Calculations on YNbO4 in Imm2 with SevenNet-l3i5 (machine-learned potential) yield a cell volume V of 271.6 Å³ and a number of formula units Z of 2.

Calculations on InB3N3P in Amm2 with DFT (PBEsol) yield a cell volume V (Z = 2) of 228.6 Å³.

Calculations on GaCo2Ti2 in Immm with r2SCAN meta-GGA yield a cell volume V of 135.0 Å³ and a number of atoms in the cell of 10.

With TPSS, we obtain for LaW2Al4 in I4/mmm a cell volume V (14 atoms) of 249.4 Å³ and a volume per atom of 17.82 Å³.